Simulation summary

Crystal; Space group; Theory; Result
ZrTiGeSi3; C2; PET-OMat-S (machine-learned potential); "unit-cell volume 191.8 Å³; number of formula units Z 2; volume per atom 15.98 Å³"
Ge₃N₄; I4̄3d, no. 220; SevenNet-l3i5 (machine-learned potential); unit-cell volume (Z = 4) 324.7 Å³
TiMo3C2N2; P-3m1; MACE-MPA-0 (machine-learned potential); "unit-cell volume 82.82 Å³; number of formula units Z 1; volume per atom 10.35 Å³"
Ta₃Nb₃MoW₂Mn₃; Imm2, no. 44; DFT-r2SCAN; unit-cell volume (Z = 2) 373.3 Å³
orthorhombic Zr₃N₄; -; DFT-HSE06; "unit-cell volume 343.3 Å³; number of formula units Z 4"
Pb₃BiV₃O₁₂; Cc, no. 9; PBE+D3; unit-cell volume (Z = 4) 1262 Å³
Sn₂ZrTiO₆; Pmm2, no. 25; DFT-r2SCAN; "unit-cell volume 137.8 Å³; number of formula units Z 1"
Ni₃Fe₃Nb₂O₁₂; P1, no. 1; DFT-r2SCAN; "unit-cell volume 208.8 Å³; number of atoms in the cell 20"
MoN; P63/mmc; r²SCAN+SOC; "unit-cell volume 79.90 Å³; number of formula units Z 4; volume per atom 9.988 Å³"
GeSn₂SiO₈; Cmm2, no. 35; DFT-r2SCAN; "unit-cell volume 246.3 Å³; number of atoms in the cell 24"
Fe₂PuI₈; C2/m, no. 12; r²SCAN+U+rVV10; unit-cell volume (22 atoms) 875.4 Å³
Ru₂CdTe; Fm3̄m, no. 225; DFT-r2SCAN; "unit-cell volume 263.8 Å³; number of formula units Z 4"
ScGeSbS₄; R3m, no. 160; rVV10; unit-cell volume (hexagonal axes, 21 atoms) 483.6 Å³
Mg₂Ru₃O₈; C2/m, no. 12; DFT-r2SCAN; "unit-cell volume (Z = 2) 286.8 Å³; volume per atom 11.03 Å³"
fluorite-type BaF₂; -; SevenNet-0 (machine-learned potential); "unit-cell volume (12 atoms) 247.0 Å³; volume per atom 20.58 Å³"
Y2ON; R-3m; DFT-r2SCAN; unit-cell volume (hexagonal axes, Z = 3) 170.4 Å³